DFT results

When the (113) surface of VPd6Al (space group P4/mmm) is calculated with DFT-PBEsol, the work function is 4.8 eV.

When the La₂Sc₂O₅ (011) surface (space group Imma, orthorhombic) (terminated by half a layer of Sc over O) is calculated with DFT-r2SCAN, the work function is 2.9 eV.

When the Cs₆HgO₂ (101̄1) surface (space group P3̄1m, trigonal) is calculated with r2SCAN+rVV10, the work function is 1.9 eV.

When the Cr₃Co (111) surface (space group Pm3̄n, cubic) (terminated by half a layer of Cr over Co) is calculated with DFT-r2SCAN, the work function is 4.0 eV.

We ran DFT-r2SCAN on the NiPdGe (101) surface (space group P4/nmm, tetragonal) (terminated by Pd over Ni) and found that its work function is 4.7 eV.

When the CaMnSb₂ (101) surface (space group P4/nmm, tetragonal) (slab thickness = 7.9 Å) is calculated with DFT-PBEsol (remark: not the ground state), the work function is 3.9 eV.

We ran DFT-r2SCAN on the (112) surface of Fe3Ni4Ga (space group I4/mmm) and found that its work function is 4.4 eV.

When the (110) surface of TaRuAs (space group Pnma) is calculated with DFT-r2SCAN, the work function is 4.7 eV.

We ran DFT-r2SCAN on the Li₈Sb (101̄0) surface (space group P3̄m1, trigonal) and found that its work function is 2.6 eV.

When the titanium monosulphide (101̄1) surface (space group P6̄m2, hexagonal) (terminated by S over Ti) is calculated with DFT-r2SCAN, the work function is 3.9 eV.

When the TiPd₃Zn₂ (110) surface (space group P4/mmm, tetragonal) (slab thickness = 8.1 Å) is calculated with HSE03, the work function is 4.2 eV.

We ran DFT-r2SCAN on the Zr₅NiSb₃ (0001) surface (space group P6₃/mcm, hexagonal) (terminated by Zr₃Sb₃ over Zr₂Ni) and found that its work function is 3.9 eV.

We ran DFT-r2SCAN on the Ca₄Ag₃Sn (0001) surface (space group R3̄m, rhombohedral) (terminated by Ag over Ca, Ag, Ca and Ag) and found that its work function is 3.3 eV.

When the full-Heusler Fe₂CrGa (331) surface is calculated with DFT-PBEsol, the work function is 4.4 eV.

When the Hf₂BiS (101̄1) surface (space group P6₃/mmc, hexagonal) is calculated with DFT-r2SCAN, the work function is 3.9 eV.

We ran DFT-PBEsol on the Sn₃SeTe₂ (112̄0) surface (space group P3̄m1, trigonal) (slab thickness = 6.5 Å) (remark: doubtful) and found that its work function is 4.3 eV.

We ran DFT-r2SCAN on the ZrAgAl (101̄0) surface (space group P6̄2m, hexagonal) (slab thickness = 5.9 Å) and found that its work function is 3.8 eV.

When the Nb₂CoB₂ (211) surface (space group P4/mbm, tetragonal) is calculated with DFT-r2SCAN, the work function is 4.2 eV.

When the CaRhIr (001) surface (space group P4₁22, tetragonal) is calculated with DFT-r2SCAN, the work function is 3.7 eV.

We ran DFT-r2SCAN on the DyCu₄Zn₂ (211) surface (space group I4/mmm, tetragonal) and found that its work function is 4.0 eV.

When the (0001) surface of LaIr3B2 (space group P6/mmm) (ending in half a plane of Ir over LaB2) is calculated with DFT-r2SCAN, the work function is 4.2 eV.

When the fluorite-type copper dialuminide (110) surface is calculated with DFT-r2SCAN, the work function is 4.6 eV.

When the Y₂Sb (100) surface (space group I4/mmm, tetragonal) (slab thickness = 4.4 Å) is calculated with DFT-PBEsol, the work function is 3.3 eV.

We ran DFT (LDA) on the MoPt (101) surface (space group P4/mmm, tetragonal) (slab thickness = 6.8 Å) and found that its work function is 5.5 eV.